formula; space group; functional; remark; result
Zn2MgTm; Fm-3m; r2SCAN; 4f moments left out; total magnetic moment per formula unit 0.00 μB
NiMnK2O3; P212121; r2SCAN; another spin order may be lower; total magnetic moment per formula unit 7.0 Bohr magnetons
HfNpCe2N6; P21/c; r2SCAN; -; total spin moment 0.00 μB per formula unit
Os3Y5; P4/ncc; r2SCAN; -; magnetic moment 0.00 μB/formula unit